First-principles data

formula; space group; case; method; remark; result
Li2PbSnS2Se2; P-42m; P2 order with 67% unlike pairs; HSE06; -; "D_calc 4.886 g/cm^3; nearest-neighbor distance averaged over all atoms 2.539 Å; a 6.729 Å; c-axis lattice parameter 8.434 Å"
TiMo3; Fm-3m; -; r²SCAN; -; "D_calc 8.929 g/cm^3; nearest-neighbor distance averaged over all atoms 2.727 Å; a 6.297 Å; average Mo-site bond length (8 nearest neighbors) 2.727 Å"
a-GeTeSe (atomic ratio Ge:Te:Se = 31:17:52); -; -; r2SCAN+rVV10; a learned potential made the glass; material density 4.46 g/cm^3
tetragonal BaAg2GaTe4; I-42m, #121; -; r2SCAN+rVV10; -; D_calc 6.24 g/cm^3
TiNbSe4; P2/m; -; r2SCAN+D4; -; "D_calc 5.66 g/cm^3; E_hull (compound itself excluded from the hull) 29 meV/atom; density of states at the Fermi level 0.42 per eV per atom"
trigonal Rb2Ba2Mg7Ga4F24; P-3m1, #164; -; r²SCAN; -; "D_calc 4.34 g/cm^3; E_hull (compound itself excluded from the hull) 121 meV/atom; E_coh 4.60 eV per atom"
triclinic LiYbFeF6; P-1, #2; -; r2SCAN+U; -; D_calc 5.24 g/cm^3
orthorhombic ZrMn2B4; Imm2, #44; -; r²SCAN; -; "D_calc 5.944 g/cm^3; nearest-neighbor distance averaged over all atoms 1.970 Å; a 3.033 Å; lattice parameter b 3.173 Å; c-axis lattice parameter 14.19 Å; average distance d_avg from Zr to the 6 nearest atoms 2.453 Å"
Pd5AuAgIn5; Cm; -; PBEsol; -; "D_calc 9.769 g/cm^3; nearest-neighbor distance averaged over all atoms 2.733 Å; a 9.532 Å; lattice parameter b 5.591 Å; c-axis lattice parameter 9.001 Å; cell angle beta (conventional cell) 90.57 °"
monoclinic BaSrPH; P21/c, #14; -; r2SCAN+rVV10; -; "D_calc 4.08 g/cm^3; E_hull (compound itself excluded from the hull) 4 meV/atom; E_coh 3.58 eV per atom"
Mg3ZnS4; Pmn21; -; r2SCAN+rVV10; -; "D_calc 2.56 g/cm^3; E_hull (compound itself excluded from the hull) 46 meV/atom; E_coh 3.89 eV per atom"
amorphous Sb34Ge12Se54; -; -; r2SCAN+rVV10; a learned potential made the glass; material density 5.09 g/cm^3
amorphous Ti3Zr2 alloy; -; -; r²SCAN; "a learned potential made the glass; some cells are partly ordered"; material density 5.49 g/cm^3
trigonal Ga2B3; P-3m1, #164; -; r²SCAN; -; "D_calc 4.20 g/cm^3; E_hull (compound itself excluded from the hull) 218 meV/atom; E_coh 4.63 eV per atom; density of states at the Fermi level 0.15 per eV per atom"
hexagonal BaPtZn; P63/mmc, #194; -; r²SCAN; -; "D_calc 8.45 g/cm^3; E_hull (compound itself excluded from the hull) -41 meV/atom; E_coh 3.80 eV per atom; density of states at the Fermi level 0.39 per eV per atom"
orthorhombic ZnSiN2; -; -; r²SCAN; -; "D_calc 4.91 g/cm^3; E_hull (compound itself excluded from the hull) -206 meV/atom; E_coh 4.90 eV per atom"